DFT results

Task: estimate the r2SCAN+D3(BJ) result for tetragonal Pd2Ag2Al (space group I4/mmm).
Answer: volume of the unit cell (Z = 2) 151.9 Å³ and volume per atom 15.19 Å³

Task: estimate the revTPSS result for tetragonal Sc2FeAl4Si2 (space group I4/mmm).
Answer: volume of the unit cell (18 atoms) 294.5 Å³

Q: What does r2SCAN+D3(BJ) give for monoclinic GaI (space group C2/m)?
A: The volume of the unit cell (Z = 4) is 298.8 Å³.

Task: estimate the PET-OMat-S (machine-learned potential) result for tetragonal V8Rh (space group I4/mmm).
Answer: volume of the unit cell (18 atoms) 241.9 Å³

Task: estimate the r²SCAN result for tetragonal ZrNi4B4 (space group P42/nmc).
Answer: volume of the unit cell (Z = 2) 169.0 Å³

Task: estimate the PBE+U result for orthorhombic NaGd4FeO8 (space group Cmmm).
Answer: volume of the unit cell (28 atoms) 370.2 Å³

Task: estimate the r2SCAN+rVV10 result for cubic ordered Mg0.25Cd0.75Se (space group P-43m).
Answer: volume of the unit cell (8 atoms) 222.2 Å³

Q: What does r²SCAN give for rhombohedral GaAlNSb (space group R3m)?
A: The volume of the unit cell (hexagonal axes, Z = 6) is 447.2 Å³.

Q: What does PET-OMAD-S (machine-learned potential) give for trigonal ScBN2 (space group P3m1)?
A: The volume of the unit cell (Z = 1) is 39.98 Å³.

Q: What does r²SCAN give for orthorhombic CaMg5Sn6 (space group Immm)?
A: The volume of the unit cell (Z = 2) is 580.1 Å³.

Task: estimate the GGA-PBEsol result for tetragonal Al2Te5 (space group I4/m).
Answer: volume of the unit cell (Z = 2) 426.5 Å³

Task: estimate the r2SCAN+rVV10 result for orthorhombic NpI2Cl3 (space group Imm2).
Answer: volume of the unit cell (Z = 2) 533.5 Å³

Q: What does GGA-PBEsol give for Ba2SrNiO4 (space group C2/c)?
A: The volume of the unit cell is 541.5 Å³ and the number of formula units Z is 4.

Task: estimate the r²SCAN result for rhombohedral YHfN2 (space group R-3m).
Answer: volume of the unit cell (hexagonal axes, Z = 3) 154.4 Å³

Task: estimate the B1WC result for monoclinic Na2YScTe4 (space group P2/m).
Answer: volume of the unit cell 235.3 Å³ and number of atoms in the cell 8

Q: What does PBE+U give for MgZn2O3 (space group P3m1)?
A: The volume of the unit cell (6 atoms) is 69.31 Å³.

Q: What does GGA-PBEsol give for orthorhombic AuLi3Se2 (space group Cmme)?
A: The volume of the unit cell is 593.3 Å³ and the number of formula units Z is 4.

Task: estimate the r2SCAN+U result for triclinic Na2Fe5F12 (space group P-1).
Answer: volume of the unit cell (19 atoms) 252.3 Å³

Q: What does PET-MAD-S 1.6 (machine-learned potential) give for baddeleyite-type NbNO (space group P21/c)?
A: The volume of the unit cell (Z = 4) is 129.1 Å³ and the volume per atom is 10.76 Å³.

Q: What does GGA-PBE give for trigonal Y2Fe12P7 (space group P-3)?
A: The volume of the unit cell (21 atoms) is 254.5 Å³.

Task: estimate the r²SCAN result for hexagonal CaPd5 (space group P6/mmm).
Answer: volume of the unit cell (Z = 1) 107.4 Å³

Task: estimate the r2SCAN+rVV10 result for ThBi (space group Fm-3m).
Answer: volume of the unit cell (Z = 4) 269.9 Å³ and volume per atom 33.74 Å³

Q: What does MACE-MPA-0 (machine-learned potential) give for trigonal TiWC (space group P3m1)?
A: The volume of the unit cell (Z = 1) is 37.16 Å³.

Q: What does GGA-PBE give for hexagonal MoP (space group P-6m2)?
A: The volume of the unit cell (2 atoms) is 29.15 Å³.

Q: What does r²SCAN give for tetragonal LaSbS (space group P4/nmm)?
A: The volume of the unit cell is 159.9 Å³ and the number of formula units Z is 2.

Q: What does LDA give for trigonal In2GaP2As (space group P3m1)?
A: The volume of the unit cell is 144.9 Å³, the number of atoms in the cell is 6 and the volume per atom is 24.16 Å³.

Q: What does LDA give for trigonal Al3N2Sb (space group P3m1)?
A: The volume of the unit cell is 178.1 Å³ and the number of formula units Z is 2.

Q: What does GGA-PBEsol give for monoclinic Sr2Pb2S2TeSe (space group Pm)?
A: The volume of the unit cell is 232.8 Å³ and the number of atoms in the cell is 8.

Task: estimate the LDA result for tetragonal ZnGaAl (space group P4mm).
Answer: volume of the unit cell (3 atoms) 49.16 Å³ and volume per atom 16.39 Å³

Task: estimate the r2SCAN+rVV10 result for triclinic C6H14ClNO3Zn (space group P-1).
Answer: volume of the unit cell 444.6 Å³ and number of formula units Z 2

Q: What does HSE give for tetragonal DyPaO4 (space group P4/mmm)?
A: The volume of the unit cell is 76.14 Å³, the number of atoms in the cell is 6 and the volume per atom is 12.69 Å³.

Q: What does AM05 give for tetragonal Ta3Cr5 (space group P4/mmm)?
A: The volume of the unit cell (8 atoms) is 108.8 Å³.